r²SCAN gives a-Zr–Nb–B (68 at.% Zr, 22 at.% Nb and 10 at.% B) (remark: a learned potential made the glass) a states at Fermi level of 0.99 per eV per atom and a bare Sommerfeld coefficient of 2.8 ×10⁻⁴ k_B/K per atom.
r²SCAN gives orthorhombic Li₃Au₅ (Cmmm, no. 65) an energy above hull of 0.0 meV/atom, a cohesive energy of 3.19 eV/atom, a states at Fermi level of 0.23 per eV per atom, an unenhanced Sommerfeld coefficient of 4.32 mJ/(mol K²), a density of 13.32 g/cm³ and a formation energy with spin-orbit coupling of -0.458 eV/atom.
PBEsol+DMFT gives a (001) film of Ni4Al (about 7 Å thick, with Mo for the outermost Al) an electronic heat capacity coefficient γ of 15.325 mJ/(mol K²).
r²SCAN gives hexagonal PrMgPt (P6̄2m, no. 189) an isochoric heat capacity (50 K) of 34.2 J/(mol K), an isochoric heat capacity (100 K) of 55.5 J/(mol K), an isochoric heat capacity (200 K) of 68.4 J/(mol K), an isochoric heat capacity (298 K) of 71.7 J/(mol K), an isochoric heat capacity (600 K) of 74.1 J/(mol K) and an isochoric heat capacity (1000 K) of 74.4 J/(mol K).
r²SCAN+rVV10 predicts that amorphous Si62B26Li12 oxide (remark: a learned potential made the glass) has a vibrational entropy at 300 K of 1.68 k_B per atom and a zero-point energy of 109 meV/atom.
r²SCAN predicts that tetragonal Sc₂RuPt (P4/mmm, no. 123) has an energy above hull of 11 meV/atom, a cohesive energy of 6.04 eV/atom, a states at Fermi level of 0.25 per eV per atom, an unenhanced Sommerfeld coefficient of 2.32 mJ/(mol K²), a density of 9.52 g/cm³ and a formation energy with spin-orbit coupling of -1.020 eV/atom.
PBEsol+DMFT predicts that monoclinic Ti₈Co₆PdPt (P2/m, no. 10) has an electronic heat capacity coefficient γ of 85.63 mJ/(mol K²).
a learned potential, harmonic, at constant volume, without any electrons' part, on a structure that the potential relaxed and DFT didn't predicts that triclinic Ag₈InAl₆MoF₃₂ (P1̄, no. 2) has a harmonic heat capacity at 298 K by a learned potential of 979 J/(mol K).
PBEsol+DMFT gives tetragonal Hf₅Fe₄Cu (P4/mmm, no. 123) an electronic heat capacity coefficient γ of 12.55 mJ/(mol K²).
r²SCAN predicts that monoclinic Ti₂V₂C₃ (C2/m, no. 12) has an energy above hull of 0.0 meV/atom, a cohesive energy of 6.75 eV/atom, a states at Fermi level of 0.38 per eV per atom, an unenhanced Sommerfeld coefficient of 6.23 mJ/(mol K²) and a density of 5.14 g/cm³.
r²SCAN gives tetragonal VRh₄Zn₂Ge (P4/mmm, no. 123) an energy above hull of 27 meV/atom, a cohesive energy of 4.68 eV/atom, a states at Fermi level of 0.28 per eV per atom, an unenhanced Sommerfeld coefficient of 5.36 mJ/(mol K²) and a density of 10.27 g/cm³.
r²SCAN gives tetragonal YZrCo₂ (P4/mmm, no. 123) an energy above hull of 0.0 meV/atom, a cohesive energy of 5.04 eV/atom, a states at Fermi level of 0.46 per eV per atom, an unenhanced Sommerfeld coefficient of 4.36 mJ/(mol K²) and a density of 6.90 g/cm³.
r²SCAN gives tetragonal Ca₂PdPt₃Sb₄ (P4̄m2, no. 115) an energy above hull of 72 meV/atom, a cohesive energy of 4.33 eV/atom, a states at Fermi level of 0.43 per eV per atom, an unenhanced Sommerfeld coefficient of 10.1 mJ/(mol K²), a density of 9.22 g/cm³ and a formation energy with spin-orbit coupling of -0.755 eV/atom.
r²SCAN+rVV10 gives non-crystalline (Hf₀.₉Zr₀.₁)O₂ (remark: a learned potential made the glass) a vibrational entropy at 300 K of 2.44 k_B per atom and a zero-point energy of 67.5 meV/atom.
r²SCAN+rVV10 predicts that orthorhombic NaAg₂Br₄ (Imma, no. 74) has an energy above hull of 27 meV/atom, a cohesive energy of 2.67 eV/atom, a states at Fermi level of 0.58 per eV per atom, an unenhanced Sommerfeld coefficient of 9.59 mJ/(mol K²) and a density of 5.25 g/cm³.
r²SCAN gives orthorhombic Ta₃Nb₂W (Imma, no. 74) an energy above hull of 18 meV/atom, a cohesive energy of 7.48 eV/atom, a states at Fermi level of 1.10 per eV per atom, an unenhanced Sommerfeld coefficient of 15.60 mJ/(mol K²), a density of 14.35 g/cm³ and a formation energy with spin-orbit coupling of -0.025 eV/atom.
PBEsol+DMFT gives trigonal CoCu₂In₂ (P3m1, no. 156) an electronic heat capacity coefficient γ of 13.355 mJ/(mol K²).
PBEsol+DMFT gives orthorhombic RuWO₅ (Pmma, no. 51) an electronic heat capacity coefficient γ of 6.363 mJ/(mol K²).
r²SCAN gives tetragonal La₂Ni₄AuAs₃ (P4̄m2, no. 115) an energy above hull of 52 meV/atom, a cohesive energy of 4.65 eV/atom, a states at Fermi level of 0.48 per eV per atom, an unenhanced Sommerfeld coefficient of 11.3 mJ/(mol K²), a density of 8.93 g/cm³ and a formation energy with spin-orbit coupling of -0.804 eV/atom.
r²SCAN gives Au₄Al with iron occupying 3 out of 16 gold sites and tin occupying 1 out of 4 aluminum sites (remark: it fails the test of stability) a volume change on forming from the elements of -0.384 %, a heat of formation of -0.118 eV/atom and an energy above competing phases of 0.060 eV/atom.
r²SCAN predicts that TaFe2Pt8 (C2/m) has an energy above hull of 47 meV/atom, a cohesive energy of 6.14 eV/atom, a states at Fermi level of 0.65 per eV per atom, an unenhanced Sommerfeld coefficient of 16.7 mJ/(mol K²), a density of 18.61 g/cm³ and a formation energy with spin-orbit coupling of -0.420 eV/atom.
r²SCAN predicts that MnAmS3 (Pnma) has an energy above hull of 9 meV/atom, a cohesive energy of 4.33 eV/atom, a states at Fermi level of 0.51 per eV per atom, an unenhanced Sommerfeld coefficient of 6.00 mJ/(mol K²), a density of 6.86 g/cm³ and a formation energy with spin-orbit coupling of -1.472 eV/atom.
r²SCAN predicts that La12Ir5Pt2 (C2/m) has an energy above hull of 77 meV/atom, a cohesive energy of 5.69 eV/atom, a states at Fermi level of 0.78 per eV per atom, an unenhanced Sommerfeld coefficient of 34.8 mJ/(mol K²), a density of 8.46 g/cm³ and a formation energy with spin-orbit coupling of -0.704 eV/atom.
r²SCAN gives Sc4NiRh2 (R-3m) an energy above hull of 30 meV/atom, a cohesive energy of 5.25 eV/atom, a states at Fermi level of 0.51 per eV per atom, an unenhanced Sommerfeld coefficient of 8.40 mJ/(mol K²) and a density of 5.77 g/cm³.
PBEsol+DMFT gives rhombohedral BaTiP₂ (R3̄m, no. 166) an electronic heat capacity coefficient γ of 2.104 mJ/(mol K²).
r²SCAN+rVV10 predicts that Cs2TeCl (Cmcm) has an energy above hull of 146 meV/atom, a cohesive energy of 2.92 eV/atom, a states at Fermi level of 0.12 per eV per atom, an unenhanced Sommerfeld coefficient of 1.12 mJ/(mol K²), a density of 3.70 g/cm³ and a formation energy with spin-orbit coupling of -1.575 eV/atom.
r²SCAN gives tetragonal Zr₂TaAl₂ (P4/mbm, no. 127) an energy above hull of 116 meV/atom, a cohesive energy of 5.64 eV/atom, a states at Fermi level of 0.74 per eV per atom, an unenhanced Sommerfeld coefficient of 8.65 mJ/(mol K²), a density of 7.16 g/cm³ and a formation energy with spin-orbit coupling of -0.334 eV/atom.
r²SCAN gives monoclinic Ca₂RhSn₂ (C2/m, no. 12) an energy above hull of 11 meV/atom, a cohesive energy of 3.96 eV/atom, a states at Fermi level of 0.59 per eV per atom, an unenhanced Sommerfeld coefficient of 6.95 mJ/(mol K²), a density of 5.48 g/cm³ and a formation energy with spin-orbit coupling of -0.739 eV/atom.
r²SCAN predicts that orthorhombic ZrMn₆Ga₆ (Imm2, no. 44) has an energy above hull of 43 meV/atom, a cohesive energy of 3.50 eV/atom, a states at Fermi level of 0.40 per eV per atom, an unenhanced Sommerfeld coefficient of 12.2 mJ/(mol K²) and a density of 7.10 g/cm³.
r²SCAN gives MgIrAl (P-62m) an energy above hull of 110 meV/atom, a cohesive energy of 4.75 eV/atom, a states at Fermi level of 0.31 per eV per atom, an unenhanced Sommerfeld coefficient of 2.19 mJ/(mol K²), a density of 8.30 g/cm³ and a formation energy with spin-orbit coupling of -0.586 eV/atom.
PBEsol+DMFT predicts that trigonal Ti₆O (P3̄1c, no. 163) (-1% biaxial strain in the (0001) plane) has an electronic heat capacity coefficient γ of 11.809 mJ/(mol K²).
r²SCAN predicts that tetragonal Y₂NiAu₃Al₄ (P4̄m2, no. 115) has an energy above hull of 60 meV/atom, a cohesive energy of 4.49 eV/atom, a states at Fermi level of 0.48 per eV per atom, an unenhanced Sommerfeld coefficient of 11.3 mJ/(mol K²), a density of 8.31 g/cm³ and a formation energy with spin-orbit coupling of -0.766 eV/atom.